First-principles data

compound	symmetry	functional	remark	result
USbSe	P4/nmm, No. 129	r2SCAN+rVV10	-	magnetic moment 2.80 μB/formula unit
GdY2Sc2ZrO12	Cm, No. 8	r²SCAN	the magnetic order is undecided	total magnetic moment 7.00 μB/formula unit
Ca7CoN6	Pbcn	r²SCAN	-	magnetic moment per formula unit 0.00 μB
Al2Zr2O5S2	I4/mmm	PBE	-	net moment per formula unit 0.00 μB
BaAu2Zn3	Cmcm, No. 63	r²SCAN	-	total magnetic moment 0.00 μB/formula unit
VMo2N3	P-6m2, No. 187	r²SCAN	-	magnetic moment per formula unit 0.00 μB
ZrNiGe	Pnma, No. 62	r²SCAN	-	magnetic moment 0.00 μB/formula unit
WRuCoNi	Pmmm, No. 47	OFR2	other calculations of this phase find no net moment	net moment per formula unit 0.83 μB